DFT results

compound & symmetry & theory & result \\
\hline
Te2BiAsCl2 & Cm, no. 8 & r²SCAN+D3(BJ) & unit cell volume (24 atoms) 726.2 Å³ \\
MoCu4Si3 & P4/mmm, no. 123 & DFT (r2SCAN) & unit cell volume (Z = 1) 106.0 Å³ \\
ordered In0.5Al1.5NAs & P3m1, no. 156 & MACE-MPA-0 (machine-learned potential) & cell volume V 142.2 Å³; number of atoms in the cell 8 \\
ordered Ta1.5Nb0.5InC & P3m1, no. 156 & DFT (r2SCAN) & volume of the unit cell 124.6 Å³; number of atoms in the cell 8 \\
CsAlO2 (cesium aluminate) & Fd-3m, no. 227 & DFT (r2SCAN) & unit-cell volume (32 atoms) 536.7 Å³; volume per atom 16.77 Å³ \\
Y4SnAsS2 & Imma, no. 74 & DFT (r2SCAN) & unit cell volume (32 atoms) 780.5 Å³ \\
LuHfNbO6 & Pc, no. 7 & DFT (PBE) & conventional cell volume 219.4 Å³; number of atoms in the cell 18 \\
ordered ZnSe0.5Te0.5 & P3m1, no. 156 & Stillinger-Weber (force field) & cell volume V (4 atoms) 102.6 Å³; volume per atom 25.64 Å³ \\
Re2S2SeTe & P3m1, no. 156 & r²SCAN+rVV10 & volume of the unit cell 116.7 Å³; number of formula units Z 1; volume per atom 19.45 Å³ \\
Zr2PdAl3 & R-3m, no. 166 & r²SCAN+D3(BJ)-ATM & unit cell volume (hexagonal axes) 309.0 Å³; number of atoms in the cell 18 \\
ordered Cr3Sn0.75Si0.25 & Fm-3, no. 202 & MACE-MPA-0 (machine-learned potential) & volume of the unit cell (64 atoms) 841.0 Å³; volume per atom 13.14 Å³ \\
Sb2B3N5 & R3m, no. 160 & DFT (PBEsol) & volume of the conventional unit cell (hexagonal axes, Z = 3) 283.3 Å³ \\
Hf2Ta2CN3 & P3m1, no. 156 & HISS & unit cell volume 88.52 Å³; number of formula units Z 1; volume per atom 11.06 Å³ \\
ordered GeSe0.5S0.5 & P21/m, no. 11 & r²SCAN+rVV10 & conventional cell volume (8 atoms) 178.9 Å³ \\
Fe3RuSi4 & Im-3m & DFT-LDA & unit cell volume (16 atoms) 169.7 Å³ \\
dolomite (CaMgC2O6) & - & DFT (PBEsol) & unit cell volume (hexagonal axes, 30 atoms) 318.6 Å³; volume per atom 10.62 Å³ \\